DFT results

Task: estimate the PET-OMat-S (machine-learned potential) result for MnFeOS (space group R3m, No. 160).
Answer: cell volume (hexagonal axes) 172.1 Å³ and number of formula units Z 3

Q: What does GFN1-xTB (tight binding) give for SnSi7 (space group P-4m2)?
A: The unit cell volume (8 atoms) is 184.3 Å³.

Task: estimate the r²SCAN result for GeSi₂O₆ (space group P3₁, No. 144).
Answer: unit cell volume 349.4 Å³ and number of atoms in the cell 27

Q: What does r²SCAN+rVV10 give for ScIn₂Te₄ (space group R-3m, No. 166)?
A: The volume of the conventional unit cell (hexagonal axes) is 712.3 Å³ and the number of formula units Z is 3.

Q: What does revTPSS give for CaMg₃ (space group P6₃/mmc, No. 194)?
A: The volume of the unit cell is 213.2 Å³ and the number of atoms in the cell is 8.

Q: What does rev-vdW-DF2 give for YSc₂N₃ (space group Immm, No. 71)?
A: The volume of the unit cell (Z = 2) is 150.1 Å³.

Task: estimate the r²SCAN result for W2C (space group P-31m).
Answer: volume of the conventional unit cell (9 atoms) 112.5 Å³

Task: estimate the r²SCAN result for HfTiNi₂Si₂ (space group Cm, No. 8).
Answer: volume of the conventional unit cell 180.1 Å³, number of formula units Z 2 and volume per atom 15.01 Å³

Task: estimate the r²SCAN result for TaCuP₂ (space group I-42d, No. 122).
Answer: unit-cell volume 320.0 Å³ and number of formula units Z 4

Task: estimate the r²SCAN result for MnGe₂ (space group I4/mcm, No. 140) (remark: doubtful).
Answer: cell volume 179.1 Å³ and number of formula units Z 4

Q: What does r²SCAN give for Mg₄Zr₂AgAu₃Ga₄ (space group Pm, No. 6)?
A: The volume of the conventional unit cell (Z = 1) is 263.3 Å³.

Task: estimate the r²SCAN result for Ca₄TiN₄ (space group P-1, No. 2).
Answer: volume of the conventional unit cell 282.1 Å³, number of atoms in the cell 18 and volume per atom 15.67 Å³

Q: What does HISS give for In7PAs6 (space group R3m)?
A: The cell volume (hexagonal axes, Z = 3) is 1154 Å³.

Task: estimate the GGA-PBEsol result for WRh₂Al₃ (space group P4/mmm, No. 123).
Answer: conventional cell volume (6 atoms) 82.54 Å³

Q: What does DFT-LDA give for UCo₃ (space group R-3m, No. 166)?
A: The unit-cell volume (hexagonal axes, Z = 9) is 444.2 Å³.

Task: estimate the r²SCAN result for NaAlS₂ (space group I-42d, No. 122).
Answer: volume of the unit cell (Z = 4) 360.3 Å³